When Ba2AgPd3Al4 [P-4m2] is calculated with DFT-r2SCAN, the volume of the unit cell (10 atoms) is 219.9 Å³.
We ran DFT-PBEsol on potassium calcium magnesium fluoride (K2CaMgF6) [Fm-3m] and found that its volume of the unit cell is 588.3 Å³ and its number of formula units Z is 4.
When L10 CoPt is calculated with DFT-r2SCAN, the volume of the unit cell (Z = 1) is 26.67 Å³.
When La3Zn4Al4 [Immm] is calculated with DFT-r2SCAN, the volume of the unit cell (22 atoms) is 490.6 Å³.
We ran DFT-HSE06 on lithium silver indium sulfide (LiAgIn2S4) [I-4] and found that its volume of the unit cell is 381.4 Å³, its number of formula units Z is 2 and its volume per atom is 23.84 Å³.
We ran DFT-r2SCAN on Cu2HgGeS2Te2 [Fmm2] and found that its volume of the unit cell is 773.4 Å³, its number of atoms in the cell is 32 and its volume per atom is 24.17 Å³.
We ran WC on sodium peroxide [P-6m2] and found that its volume of the unit cell (4 atoms) is 51.25 Å³ and its volume per atom is 12.81 Å³.
When barium aluminum tantalate [P4/mmm] is calculated with DFT-PBE, the volume of the unit cell is 131.5 Å³ and the number of atoms in the cell is 10.